formula & space group & theory & 300 K effective density of valence-band states N_V [cm^-3] & VB1–VB2 splitting in the spin channel of the VBM [eV] & energy spacing ΔE between the α- and β-spin valence-band tops [eV] \\
\hline
tetragonal Cr1 Mo1 O4 & I4₁md & r²SCAN+U & 5.5e+19 & 0.33 & 1.20 \\